Computed values

1. ScCu2Ga3 [No. 191]: r2SCAN meta-GGA unit cell volume (Z = 1) 92.07 Å³
2. Ti3W [No. 71]: HSE06 hybrid DFT unit cell volume (Z = 2) 133.8 Å³, volume per atom 16.72 Å³
3. ordered Sb2S1.5Te1.5 [No. 71]: PET-OMat-S (machine-learned potential) unit cell volume (20 atoms) 569.8 Å³
4. ordered PdSe0.5S0.5 [No. 26]: r2SCAN+rVV10 unit-cell volume (48 atoms) 887.5 Å³, volume per atom 18.49 Å³